{"compound": "La3CuO2S3", "space_group": "Pnma, orthorhombic", "method": "r2SCAN meta-GGA", "cell volume [Å³]": 695.9, "number of atoms in the cell": 36, "volume per atom [Å³]": 19.33}
{"compound": "RuSe2", "space_group": "Pa-3", "method": "DFT (PBEsol)", "cell volume (Z = 4) [Å³]": 207.1}
{"compound": "AlB2N3", "space_group": "Imm2, orthorhombic", "method": "DFT (PBE)", "cell volume (Z = 2) [Å³]": 88.35}
{"compound": "La2Ir3Al", "space_group": "R-3m, rhombohedral", "method": "r2SCAN meta-GGA", "cell volume (hexagonal axes) [Å³]": 345.2, "number of atoms in the cell": 18}
{"compound": "K2GaH5", "space_group": "P4/mmm, tetragonal", "method": "HSE06 hybrid DFT", "cell volume (8 atoms) [Å³]": 124.5, "volume per atom [Å³]": 15.56}
{"compound": "BaSc2TiO6", "space_group": "R32, rhombohedral", "method": "r2SCAN meta-GGA", "cell volume (hexagonal axes, Z = 3) [Å³]": 396.7}
{"compound": "Y2Ag3SnTe6", "space_group": "C2/m, monoclinic", "method": "r2SCAN+rVV10", "cell volume [Å³]": 685.7, "number of atoms in the cell": 24}
{"compound": "HfVO4", "space_group": "C2/m, monoclinic", "method": "r2SCAN meta-GGA", "cell volume [Å³]": 298.8, "number of formula units Z": 4, "volume per atom [Å³]": 12.45}
{"compound": "PdGa2O5", "space_group": "P2/m", "method": "r2SCAN meta-GGA", "cell volume (Z = 4) [Å³]": 353.6, "volume per atom [Å³]": 11.05}
{"compound": "In(OH)3", "space_group": "R-3, rhombohedral", "method": "r2SCAN meta-GGA", "cell volume (hexagonal axes, 84 atoms) [Å³]": 761.9}
{"compound": "Sr8TeSe5", "space_group": "C2/m, monoclinic", "method": "DFT (PBEsol)", "cell volume [Å³]": 964.5, "number of formula units Z": 2}
{"compound": "ScSbO2S", "space_group": "Pnma", "method": "HSE06+D3", "cell volume [Å³]": 317.6, "number of formula units Z": 4}